Simulation summary

crystal	symmetry	functional	result
PtPd3K2Se6	R-3m, rhombohedral	r2SCAN+rVV10	field gradient Vzz (K) -1.22 ×10²¹ V/m²; field gradient's asymmetry (K) 0.00; quadrupole coupling size (K) 1.78 MHz; highest NQR line (K) 0.892 MHz; field gradient Vzz (Se) -8.48 ×10²¹ V/m²; field gradient's asymmetry (Se) 0.73
Ba2Rh3IrGe4	P-4m2	DFT-r2SCAN	field gradient Vzz (Ba) -12.7 ×10²¹ V/m²; field gradient's asymmetry (Ba) 0.06; quadrupole coupling size (Ba) 72.7 MHz; highest NQR line (Ba) 36.4 MHz